## Li₄AgInSn₂ (space group R-3m)
GGA-PBE results
conventional cell volume (hexagonal axes): 447.1 Å³
number of formula units Z: 3

## CaCu2F6 (space group C2/m)
r2SCAN+U results
cell volume V (Z = 2): 241.4 Å³

## Ba₂ZnFeO₆ (space group Fm-3m)
r2SCAN+U results
unit cell volume (Z = 4): 506.0 Å³
volume per atom: 12.65 Å³

## AlSbO4 (space group P21/c)
r²SCAN results
unit cell volume (12 atoms): 123.2 Å³

## SnSi₂O₆ (space group C2)
GGA-PBEsol results
unit cell volume: 254.7 Å³
number of formula units Z: 2

## YP (space group Pm-3m)
r²SCAN results
volume of the unit cell: 41.96 Å³
number of atoms in the cell: 2
volume per atom: 20.98 Å³

## B1 lithium bromide
MACE-MPA-0 (machine-learned potential) results
unit cell volume (Z = 4): 168.9 Å³
volume per atom: 21.11 Å³

## LiTaN2 (space group R-3m)
r²SCAN results
cell volume (hexagonal axes): 124.9 Å³
number of formula units Z: 3

## CsKS3 (space group Cmc21)
PBEsol+D3 results
volume of the unit cell (20 atoms): 558.5 Å³

## KEuS2 (space group R-3m)
r2SCAN+rVV10 results
cell volume (hexagonal axes): 322.4 Å³
number of formula units Z: 3

## LuAlF6 (space group Fm-3m)
r²SCAN results
cell volume V: 486.1 Å³
number of formula units Z: 4

## V₄AuSnC₂ (space group P-6m2)
MS-B86bl results
volume of the conventional unit cell (8 atoms): 102.7 Å³

## Ga₄TeSe₂S (space group P2/m)
r2SCAN+D3(BJ) results
conventional cell volume: 403.7 Å³
number of formula units Z: 2

## Ca2PtAuN (space group P4/mmm)
OFR2 results
conventional cell volume (Z = 1): 94.26 Å³

## SnZn5S2Se4 (space group C2/m)
r²SCAN results
unit cell volume (24 atoms): 499.2 Å³

## Sr2HfNbO6 (space group P4/mmm)
r2SCAN+rVV10 results
conventional cell volume (Z = 1): 135.8 Å³

## TmGaS₃ (space group Ama2)
r2SCAN+rVV10 results
volume of the conventional unit cell (Z = 4): 492.4 Å³
volume per atom: 24.62 Å³

## KCN (space group Pmmn)
DFT-LDA results
unit cell volume: 121.7 Å³
number of atoms in the cell: 6
volume per atom: 20.28 Å³

## Au₂AgCuIn (space group R3m)
PET-MAD-S 1.6 (machine-learned potential) results
unit-cell volume (hexagonal axes, 15 atoms): 263.2 Å³
volume per atom: 17.55 Å³

## Ag₃Sn (space group I4/mmm)
r²SCAN results
conventional cell volume (8 atoms): 151.1 Å³
volume per atom: 18.89 Å³

## Sm2PdGa3 (space group Cm)
r²SCAN results
volume of the unit cell (12 atoms): 248.8 Å³
volume per atom: 20.73 Å³

## Pb2SeTe (space group R-3m)
GGA-PBE results
conventional cell volume (hexagonal axes): 391.3 Å³
number of formula units Z: 3
volume per atom: 32.61 Å³

## VOs (space group Pm-3m)
BLYP results
volume of the conventional unit cell (Z = 1): 28.76 Å³
volume per atom: 14.38 Å³

## potassium triborate (KB₃O₅) (space group P2₁/c)
PET-OMATPES (a learned potential that was trained on r2SCAN), at its own relaxed structure and not DFT's results
unit cell volume: 1300 Å³
number of formula units Z: 12
volume per atom: 12.04 Å³

## NaGa₃Se₅ (space group P2₁/c)
r2SCAN+rVV10 results
unit-cell volume: 998.6 Å³
number of atoms in the cell: 36

## K₂ZnO₂ (space group I4/mmm)
GGA-PBEsol results
unit cell volume (Z = 2): 195.6 Å³

## TlRuSbO6 (space group P312)
r²SCAN results
cell volume: 113.7 Å³
number of atoms in the cell: 9

## Cs2WBr6 (space group I4/mmm)
r2SCAN+rVV10 results
unit cell volume (18 atoms): 604.6 Å³

## ordered In₀.₇₅Al₀.₁₂₅Ga₀.₁₂₅P (space group Pm)
GFN1-xTB (tight binding) results
volume of the conventional unit cell: 403.2 Å³
number of atoms in the cell: 16

## zinc-blende beryllium sulfide (space group F-43m)
MACE-MPA-0+D3(BJ) (machine-learned potential) results
unit cell volume: 111.6 Å³
number of atoms in the cell: 8

## LaGaTe2 (space group P21/m)
r²SCAN results
unit cell volume (Z = 2): 239.5 Å³

## Ba₃HfO₅ (space group Immm)
r²SCAN results
volume of the unit cell: 322.6 Å³
number of atoms in the cell: 18